Computed values

When Sr₂Au₄ZnAgAl₄ (No. 12) is calculated with PET-MAD-S 1.6 (machine-learned potential), the lowest ω_opt(Γ) (< 0 if imaginary) is 38.87 1/cm.
We ran r²SCAN+rVV10 on bilayer LaI3 (remark: this method failed a lab check: normal stiffness) and found that its out-of-plane interlayer stiffness is 34.9 GPa/nm.